Simulation summary

Crystal	Symmetry	Case	Method	VBM depth below vacuum [eV]
Mn1 O6 P2	C2/c	(001)-oriented surface, terminated by 2 O, with O and P beneath, from the bulk band edges	HSE06	7.98
Sr5Al2As6	Pbam	(010) surface, ending in half a plane of Sr over Sr and As, from the bulk band edges	r2SCAN+rVV10	2.52
ZnMo2O4	Fd-3m	(100) surface, ending in Mo2O4 over Zn, from the bulk band edges	r2SCAN+U	4.48
Ag2InGaSe4	I-4	(101) surface, ending in Ag over Se and Ag, from the bulk band edges	r2SCAN+rVV10	5.50
Br1 K2 N3	R-3m	(10-14)-oriented surface	r2SCAN	5.50
Lu1 O6 Ta1 Ti1	P21/c	(131)-oriented surface	r2SCAN	7.05
HgBeS2	I-42d	(110) surface, ending in S over HgBe, from the bulk band edges	HSE06	6.46
rhombohedral CuFeO2	-	(01-12)-oriented surface	r2SCAN+U	5.01